Computed values

* hydrogenated amorphous silicon, with 10% H, B on Si's site: HSE06 (remark: this method failed its lab check in oxides; a learned potential made the glass; the carrier often lies away from the defect) site-to-site standard deviation of the ε(0/-1) transition level relative to the valence band maximum 0.11 eV
* Sr₂NiPtIn₄ in Amm2: r²SCAN intraband plasma frequency 3.81 eV, root-mean-square Fermi velocity 5.67 ×10⁵ m/s, electrical resistivity times electron MFP 20.7 ×10⁻¹⁶ Ω m², ωp,min 3.24 eV, maximum plasma frequency 4.08 eV, best-axis ρλ 18.3 ×10⁻¹⁶ Ω m²
* ScTiGe in P4/nmm: r²SCAN lattice parameter a 3.905 angstrom, c 7.301 angstrom, density 4.934 g/cm3, mean NN distance 2.766 angstrom, mean Ge–neighbor distance (9 nearest neighbors) 2.791 angstrom
* Zr₂Mo₃C₅ in Cmcm: r²SCAN volume 11.2 Å3/atom
* P6₃/mmc Ta₃AlC₂(0001) on top of R3m MoS₂(0001): r²SCAN+rVV10 with HSE06 band edges (remark: this method failed a lab check: a barrier's change between two metals on one substrate) Schottky barrier Φn 0.51 eV, Schottky barrier Φp 0.90 eV
* HfO2, In migration by the interstitial mechanism, polar orthorhombic, charge +3: HSE06 (remark: r2SCAN's barrier changed by +0.53 eV from the smaller supercell to the larger, so it may not be converged in the cell's size; r2SCAN's value in the smaller cell, where this and the later corrections are taken, differs from the larger cell's by 0.53 eV; this method missed its lab check) migration energy along the [0 0 1] direction 2.27 eV
* Li₃Cu₂HP₄O₁₄ in P1̄: r²SCAN+U H quadrupolar coupling constant CQ (absolute value) 0.040 MHz, position of the highest-frequency peak in the hydrogen NQR spectrum 0.038 MHz
* Ba₂S₃ in I4₁md: r²SCAN+U+rVV10 E_form -1.96 eV per atom
* GaTi₂SiN₅ in P2/c: r²SCAN E_form -1.25 eV per atom
* Te₂SeO₇ in Pmn2₁, F-on-O substitution (F_O), 2a site at x = 0, y = 0.1, z = 0.13, in equilibrium with the competing phases the host would decompose into: r²SCAN+rVV10 with HSE06 band edges defect formation energy at the valence band maximum (q = +1) -0.62 eV, defect formation energy at the valence band maximum (q = -1) 2.40 eV
* Ba2SiS4 in P21/m: r²SCAN+rVV10 phonon cut-off frequency ν_max 564 cm⁻¹, highest longitudinal-optic mode frequency at the Brillouin zone centre 564 cm⁻¹, mean phonon frequency 211 cm⁻¹, Debye temp. (from avg. phonon frequency) 405 K, largest phonon band gap 105 cm⁻¹, ZPE 39.2 meV/atom
* Ca₄Au₅Zn₂ in P2/m: r²SCAN spectral width of the indefinite-permittivity range 0.00 eV, average interband dielectric loss factor ε″ over the 800–2500 nm band 33